crystal; symmetry; method; remark; result
ZrNb2Mo3Co7; R3m, No. 160; SevenNet-l3i5 (machine-learned potential); -; volume of the unit cell (hexagonal axes, 39 atoms) 523.2 Å³
SiSn; F-43m, No. 216; GGA-PBEsol; -; "volume of the conventional unit cell (8 atoms) 215.5 Å³; volume per atom 26.94 Å³"
KAgScTe3; P21/m, No. 11; r²SCAN+rVV10; -; unit cell volume (12 atoms) 370.2 Å³
RbKTc2Cl6; Fm-3m, No. 225; r²SCAN; -; unit cell volume (40 atoms) 1121 Å³
Mn2Au4Pd3; C2/m, No. 12; GGA-PBEsol; not the ground state; "volume of the unit cell (Z = 2) 278.4 Å³; volume per atom 15.46 Å³"
MnNi2Rh3; Cmmm, No. 65; r²SCAN; -; unit cell volume (12 atoms) 152.3 Å³
Cs2ZrI6; Fm-3m; PET-OMat-S (machine-learned potential); -; "unit cell volume 1737 Å³; number of atoms in the cell 36"
AlIn3BP5; Cm; GGA-PBE; -; "cell volume V (20 atoms) 435.0 Å³; volume per atom 21.75 Å³"